Calculated properties

[PBEsol+SOC] C15 ScAl2 in #227: unit-cell volume = 426.9 Å³, number of atoms in the cell = 24, volume per atom = 17.79 Å³
[r2SCAN meta-GGA] BaSr2CaRh in #123: conventional cell volume (Z = 1) = 208.1 Å³, volume per atom = 41.61 Å³
[r2SCAN meta-GGA] CsTlY2Se4 in #187: unit-cell volume = 246.6 Å³, number of formula units Z = 1
[SevenNet-0+D3(BJ) (machine-learned potential)] cinnabar (mercury sulfide): unit cell volume = 143.9 Å³, number of atoms in the cell = 6
[DFT (PBEsol)] In3Ga3As4Sb2 in #156: cell volume = 329.0 Å³, number of atoms in the cell = 12
[r2SCAN meta-GGA] MgCrCl6 in R-3: cell volume (hexagonal axes, Z = 3) = 514.6 Å³
[PET-OMat-S+D3(BJ) (machine-learned potential)] ScAl2N3 in #44: conventional cell volume = 139.5 Å³, number of atoms in the cell = 12, volume per atom = 11.62 Å³
[DFT (PBE)] Cs2Au3S2I in #166: unit-cell volume (hexagonal axes) = 966.0 Å³, number of atoms in the cell = 24
[MACE-MPA-0 (machine-learned potential)] Ni6InAs in #123: cell volume V (Z = 1) = 98.39 Å³, volume per atom = 12.30 Å³
[r2SCAN meta-GGA] TiBeP in #189: volume of the conventional unit cell (Z = 3) = 108.0 Å³
[SOGGA11] PdAuZn in #107: conventional cell volume = 94.25 Å³, number of formula units Z = 2
[r2SCAN meta-GGA] CrCuAl in #129: volume of the conventional unit cell = 76.62 Å³, number of atoms in the cell = 6
[SevenNet-0 (machine-learned potential)] NiSi in Pmmn (remark: doubtful: it relaxed to a cell whose proportions differ from the given one's by over 8%): unit cell volume (Z = 2) = 46.71 Å³
[r2SCAN+rVV10] La4Sn3Sb8 in #38: conventional cell volume = 899.4 Å³, number of formula units Z = 2, volume per atom = 29.98 Å³
[DFT (PBEsol)] WTiO4 in #119: unit cell volume = 130.1 Å³, number of atoms in the cell = 12
[PET-OMat-S (machine-learned potential)] MnAuSb in #129: unit cell volume = 132.8 Å³, number of formula units Z = 2
[DFT (PBE)] Ge2SiC in #25: conventional cell volume = 65.36 Å³, number of atoms in the cell = 4
[HSE06 hybrid DFT] HfRu2Si2 in #139: volume of the unit cell = 152.0 Å³, number of formula units Z = 2
[r2SCAN meta-GGA] LaPt2GeSi in #129: cell volume V = 188.6 Å³, number of formula units Z = 2
[DFT-LDA] selenium in #63: unit cell volume = 212.6 Å³, number of atoms in the cell = 8, volume per atom = 26.58 Å³
[r2SCAN meta-GGA] MoSn2 in P6222: volume of the unit cell = 175.1 Å³, number of atoms in the cell = 9, volume per atom = 19.46 Å³
[TM] NbCo2Ag in Fm-3m: unit cell volume (16 atoms) = 213.5 Å³, volume per atom = 13.35 Å³
[RPBE] Rb2Mg2Br3I3 in P-6m2: conventional cell volume = 423.7 Å³, number of formula units Z = 1
[DFT (PBEsol)] silica in #182: unit cell volume (Z = 4) = 180.6 Å³